DFT results

monoclinic TiW3 [C2/m, monoclinic]
functional: EAM (force field)
unit cell volume (8 atoms): 130.2 Å³
volume per atom: 16.28 Å³

orthorhombic ScPtZn [Cmcm, orthorhombic]
functional: r2SCAN
unit cell volume: 205.2 Å³
number of atoms in the cell: 12

monoclinic GeSi5N8 [Pm, monoclinic]
functional: PET-OMAD-S (machine-learned potential)
unit cell volume: 151.0 Å³
number of formula units Z: 1
volume per atom: 10.79 Å³

orthorhombic Sr2YAgCu2O7 [Ima2, orthorhombic]
functional: r2SCAN
unit cell volume: 674.4 Å³
number of formula units Z: 4